Simulation summary

formula & symmetry & system & functional & result \\
\hline
TiAsSe (011) & #71 & Se-terminated, with As beneath & r²SCAN & outer atoms move out from slab middle (Se) 0.22 Å \\
HfNbC2 (10-11) & #166 & terminated by a half-occupied layer of Hf, with C beneath & r²SCAN & outer atoms move out from slab middle (Hf) -0.12 Å \\
B20 RuGe (100) & - & Ru-terminated, with Ge beneath & r²SCAN & outer atoms move out from slab middle (Ru) -0.29 Å \\
SrMg3Ga (001) & #11 & Mg-terminated, with Sr beneath & r²SCAN & outer atoms move out from slab middle (Mg) -0.21 Å \\
GdCuO2 (10-10) & #194 & CuO2-terminated, with 2 Gd beneath & r²SCAN & outer atoms move out from slab middle (O) -0.14 Å; outer atoms move out from slab middle (Cu) -0.17 Å \\
Sr11In3Al4 (110) & #225 & terminated by 2 In, with 2 Sr and 5 Sr beneath & r²SCAN & outer atoms move out from slab middle (In) -0.70 Å \\
La6SbP2Se3 (11-2) & #12 & La6SbP2Se3-terminated, with La6SbP2Se3 beneath & r2SCAN+rVV10 & outer atoms move out from slab middle (P) -0.08 Å; outer atoms move out from slab middle (Sb) 0.34 Å \\
L-Mg2NF (100) & - & Mg2NF-terminated, with Mg2NF beneath & r²SCAN & outer atoms move out from slab middle (N) -0.01 Å; outer atoms move out from slab middle (F) 0.14 Å \\